DFT results

We ran r2SCAN on monoclinic InAgCu3 (Cm, No. 8) (at 5 GPa) and found that its lowest optical phonon at the zone centre (negative if imaginary) is 102.3 cm⁻¹.